Calculated properties

Formula, Symmetry, Theory, Net magnetic moment [μB per formula unit]
FeO, P42/mmc, r2SCAN+rVV10, 0.00